Simulation summary

[r2SCAN+rVV10] AlZn2CuSe4 (I-42m): unit cell volume = 350.6 Å³, number of atoms in the cell = 16
[HSE] MgZnS2 (R-3m): unit cell volume (hexagonal axes) = 276.2 Å³, number of formula units Z = 3, volume per atom = 23.02 Å³
[r²SCAN] Pt (Cmcm): unit-cell volume (4 atoms) = 61.92 Å³
[GGA-PBEsol] RuCoNbTi (Imma): conventional cell volume (Z = 4) = 227.5 Å³